orthorhombic Fe5Ga3Sn2 (space group Cmcm) was studied in r2SCAN meta-GGA, where its unit cell volume (40 atoms) equals 612.4 Å³ and its volume per atom equals 15.31 Å³.